Computed values

Compound	Symmetry	Functional	Remark	Result
palladium cobaltate	#194	r2SCAN	the magnetic order is undecided	maximum atomic magnetic moment μ$_{max}$ 0.06 μ_B; spontaneous magnetization 0.02 T; spin polarization ratio at the Fermi energy (absolute value) 3 %; energy of the lowest non-ferromagnetic order relative to the ferromagnetic state 1 meV per magnetic atom
lutetium iron iodide (LuFeI)	#164	r2SCAN+rVV10	the magnetic order is undecided	maximum atomic magnetic moment μ$_{max}$ 1.71 μ_B; spontaneous magnetization 0.18 T; spin polarization ratio at the Fermi energy (absolute value) 57 %; energy of the lowest non-ferromagnetic order relative to the ferromagnetic state 0.0 meV per magnetic atom
rhenium tetrachloride	#13	r2SCAN+rVV10	-	maximum atomic magnetic moment μ$_{max}$ 1.63 μ_B; spontaneous magnetization 0.00 T
thallium copper oxide (TlCu$_2$O$_4$)	#88	PBE	-	maximum atomic magnetic moment μ$_{max}$ 0.15 μ_B; spontaneous magnetization 0.00 T; spin polarization ratio at the Fermi energy (absolute value) 0.0 %; energy of the lowest non-ferromagnetic order relative to the ferromagnetic state -2 meV per magnetic atom